GGA-PBEsol run on HfSiO₄ (No. 65), biaxially strained by +1.2% in the (010) plane finished: calculated direct gap Eg,dir = 1.783 eV
r²SCAN run on Zr5Ge2C3 (R-3m) finished: formation energy = -0.94 eV/atom
r²SCAN run on LaPd₄Zn₈ (No. 139) finished: electric field gradient Vzz at La = 9.08 ×10²¹ V/m², ηQ(La) = 0.00, magnitude of the La quadrupole coupling constant = 45.2 MHz, max. NQR freq. (La) = 9.69 MHz, electric field gradient Vzz at Pd = -7.26 ×10²¹ V/m², ηQ(Pd) = 0.13
r2SCAN+rVV10 run on C₃₀H₃₆Br₂N₂O₄ (No. 2) finished: nearest-neighbour C–H distance = 1.08 angstrom, nearest-neighbour C–O distance = 1.22 angstrom, nearest-neighbour C–C distance = 1.38 angstrom, nearest-neighbour C–N distance = 1.38 angstrom, nearest-neighbour C–Br distance = 1.89 angstrom
r2SCAN+rVV10 run on CaIn4Se7 (Pmn21) finished: slope of Eg versus pressure = -38.1 meV/GPa, calculated derivative of the band gap with respect to ln V = 0.71 eV, calculated dE_g^dir/d ln V = 0.73 eV, K = 18.7 GPa
HSE run on Cs2NaRhF6 (Fm-3m), +1.5% biaxial strain in the (001) plane finished: calculated band-gap energy = 4.38 eV
r2SCAN shifted to the HSE06 gap run on Ba₂Gd(CO₃)₂F₃ (No. 60) finished: direct absorption edge (α = 1 μm⁻¹) = 7.34 eV, calculated E_onset − Eg = 0.04 eV, direct absorption edge (α = 10 μm⁻¹) = 9.35 eV, direct optical absorption coefficient α at λ = 589 nm = 0.00 per μm, ideal solar cell efficiency η (thickness L = 0.5 μm, direct absorption) = 0.0 %
r2SCAN+rVV10 run on NpTe (Pm-3m) finished: reflectance (λ = 450 nm) = 35 %, reflectance (λ = 550 nm) = 33 %, reflectance (λ = 633 nm) = 31 %, reflectance (λ = 650 nm) = 31 %
r²SCAN run on Ba3Sc2TeO9 (P63mc), at 300 K finished: intragranular κ_lat along the a axis (grain size 100 nm) = 2.1 W/m·K, intragrain lattice thermal conductivity along b for a grain size of 100 nm = 2.1 W/m·K, lattice thermal conductivity along the c axis within a single 100 nm grain = 1.4 W/m·K
r²SCAN run on Ta₄FeAs (No. 124) finished: electric field gradient Vzz at Ta = -16.3 ×10²¹ V/m², ηQ(Ta) = 0.99, magnitude of the Ta quadrupole coupling constant = 1249 MHz, max. NQR freq. (Ta) = 239 MHz, electric field gradient Vzz at Fe = 1.92 ×10²¹ V/m², ηQ(Fe) = 0.00
r²SCAN run on LuCuZnAs2 (P2/m) finished: bulk modulus = 91 GPa
r²SCAN run on Ca3AuAl3Si2 (P-62m) finished: ħω_p = 1.37 eV, rms band velocity at the Fermi level = 3.26 ×10⁵ m/s, electrical resistivity times electron MFP = 95.9 ×10⁻¹⁶ Ω m², lowest plasma frequency ωp = 1.26 eV, maximum plasma energy ħω_p = 1.42 eV, resistivity–mean free path product along the best axis = 89.6 ×10⁻¹⁶ Ω m²
r²SCAN run on Co₂AuSn₂ (No. 156), at p = 3 GPa finished: a-axis lattice constant = 4.265 angstrom, cell length c = 5.298 angstrom, ρ_calc = 10.99 g/cc, mean NN distance = 2.557 angstrom, ⟨dNN⟩ (Co site, 11-fold coordination) = 2.702 angstrom
r²SCAN run on La2NiPt4Sn3 (P-4m2) finished: K = 115 GPa
r²SCAN run on ScMgAg (No. 189) finished: number of 3d electrons per scandium atom in filled states = 1.9, occupied Sc 3d band center relative to the Fermi level = -1.27 eV, number of 4d electrons per silver atom in filled states = 9.8, occupied Ag 4d band center relative to the Fermi level = -5.42 eV
r²SCAN run on GaZrF₅ (No. 14) finished: Pugh's ratio B/G = 1.83, compressional wave velocity = 4.20 km/s, shear sound velocity = 2.36 km/s, Debye sound velocity vD = 2.63 km/s, T_Debye = 322 K, minimal lattice thermal conductivity (k_min) = 0.84 W/m·K